- hexagonal Sn2ZnN (space group P6_3/mmc): PBEsol calculated band gap 0.0 eV
- CaYCuTe3 (space group P21/m), at 300 K: r2SCAN+rVV10 frequency below which heat is carried in 100 nm grains (50%) 35 cm-1, frequency below which heat is carried in 100 nm grains (90%) 127 cm-1
- cubic PbTiO3 (space group Pm-3m), (310) surface, ending in half a plane of O over PbTiO, from the bulk band edges: HSE06 surface ionization energy 5.8 eV [experiment: PbTiO3 (P4mm): surface ionisation energy 6.9 eV (valence band maximum relative to vacuum)]
- IrPtZn2 (space group P4/mmm): r2SCAN nearest neighbours (Ir–Zn) 2.59 Å, nearest neighbours (Pt–Zn) 2.64 Å
- Y6As5S (space group C2/m): r2SCAN (remark: metallic, and in good metals electrons carry most of the heat) bulk over shear modulus 1.42, longitudinal sound speed 5.50 km/s, transverse sound speed 3.31 km/s, mean sound speed 3.66 km/s, Debye temperature 377 K, minimum lattice thermal conductivity 0.81 W/(m K)
- rhombohedral Ba2NF (space group R3m): r2SCAN shifted to the HSE06 gap refractive index at 589 nm (across c) 2.43, refractive index at 589 nm (along c) 2.39
- ZrO2–TiO2 glass (81 mol% ZrO2, 19 mol% TiO2): r2SCAN+rVV10 (remark: a learned potential made the glass) harmonic heat capacity (500 K) 0.580 J/(g K), harmonic heat capacity (600 K) 0.600 J/(g K)
- hexagonal Ti3C2Sb (space group P6_3/mmc): r2SCAN formation energy -0.9 eV per atom